{"formula": "rhombohedral Mg2HfNi9 intermetallic", "sg": "No. 166", "xc": "r²SCAN", "Hf 5d projected DOS at the Fermi level (states/eV per Hf atom)": 0.54, "Ni 3d projected DOS at the Fermi level (states/eV per Ni atom)": 0.76}
{"formula": "rhombohedral CaGa3(BO3)4", "sg": "No. 155", "xc": "r²SCAN", "Ca 3d projected DOS at the Fermi level (states/eV per Ca atom)": 0.036, "Ga 4s projected DOS at the Fermi level (states/eV per Ga atom)": 0.003, "Ga 4p projected DOS at the Fermi level (states/eV per Ga atom)": 0.006, "B 2p projected DOS at the Fermi level (states/eV per B atom)": 0.009, "O 2p projected DOS at the Fermi level (states/eV per O atom)": 0.33}
{"formula": "monoclinic ZrTa5Ru6 intermetallic", "sg": "No. 10", "xc": "r²SCAN", "Zr 4d projected DOS at the Fermi level (states/eV per Zr atom)": 0.24, "Ta 5d projected DOS at the Fermi level (states/eV per Ta atom)": 0.72, "Ru 4d projected DOS at the Fermi level (states/eV per Ru atom)": 0.45}
{"formula": "Mg17MnAl11", "sg": "Cm", "xc": "r²SCAN", "Mn 3d projected DOS at the Fermi level (states/eV per Mn atom)": 0.86, "Al 3p projected DOS at the Fermi level (states/eV per Al atom)": 0.32}
{"formula": "orthorhombic AgSc2InTe4 (silver scandium indium telluride)", "sg": "No. 63", "xc": "r2SCAN+rVV10", "Ag 4d projected DOS at the Fermi level (states/eV per Ag atom)": 0.001, "Sc 3d projected DOS at the Fermi level (states/eV per Sc atom)": 0.075, "In 5s projected DOS at the Fermi level (states/eV per In atom)": 0.013, "In 5p projected DOS at the Fermi level (states/eV per In atom)": 0.005, "Te 5s projected DOS at the Fermi level (states/eV per Te atom)": 0.001, "Te 5p projected DOS at the Fermi level (states/eV per Te atom)": 0.009}
{"formula": "rhombohedral La3Ag2Zn7 intermetallic", "sg": "No. 166", "xc": "r²SCAN", "La 5d projected DOS at the Fermi level (states/eV per La atom)": 1.16, "La 4f projected DOS at the Fermi level (states/eV per La atom)": 0.14, "Ag 4d projected DOS at the Fermi level (states/eV per Ag atom)": 0.046, "Zn 3d projected DOS at the Fermi level (states/eV per Zn atom)": 0.012}
{"formula": "orthorhombic V4Mo3Ru intermetallic", "sg": "No. 47", "xc": "r²SCAN", "V 3d projected DOS at the Fermi level (states/eV per V atom)": 0.44, "Mo 4d projected DOS at the Fermi level (states/eV per Mo atom)": 0.41, "Ru 4d projected DOS at the Fermi level (states/eV per Ru atom)": 0.32}
{"formula": "trigonal Ti3NbAl2 intermetallic", "sg": "No. 164", "xc": "r²SCAN", "Ti 3d projected DOS at the Fermi level (states/eV per Ti atom)": 1.25, "Nb 4d projected DOS at the Fermi level (states/eV per Nb atom)": 1.23, "Al 3p projected DOS at the Fermi level (states/eV per Al atom)": 0.25}
{"formula": "monoclinic Sr3Mg2Ag4 intermetallic", "sg": "No. 12", "xc": "r²SCAN", "Sr 4d projected DOS at the Fermi level (states/eV per Sr atom)": 0.66, "Ag 4d projected DOS at the Fermi level (states/eV per Ag atom)": 0.027}
{"formula": "monoclinic K2ScPaTe4 (potassium scandium protactinium telluride)", "sg": "No. 10", "xc": "r2SCAN+rVV10", "Sc 3d projected DOS at the Fermi level (states/eV per Sc atom)": 0.73, "Pa 6d projected DOS at the Fermi level (states/eV per Pa atom)": 0.38, "Pa 5f projected DOS at the Fermi level (states/eV per Pa atom)": 1.14, "Te 5s projected DOS at the Fermi level (states/eV per Te atom)": 0.003, "Te 5p projected DOS at the Fermi level (states/eV per Te atom)": 0.037}
{"formula": "tetragonal MgRh4ZnAl2 intermetallic", "sg": "No. 123", "xc": "r²SCAN", "Rh 4d projected DOS at the Fermi level (states/eV per Rh atom)": 0.36, "Zn 3d projected DOS at the Fermi level (states/eV per Zn atom)": 0.016, "Al 3p projected DOS at the Fermi level (states/eV per Al atom)": 0.16}
{"formula": "HfNb2Ge2", "sg": "P4/mbm", "xc": "r²SCAN", "Hf 5d projected DOS at the Fermi level (states/eV per Hf atom)": 0.31, "Nb 4d projected DOS at the Fermi level (states/eV per Nb atom)": 0.36, "Ge 4s projected DOS at the Fermi level (states/eV per Ge atom)": 0.003, "Ge 4p projected DOS at the Fermi level (states/eV per Ge atom)": 0.043}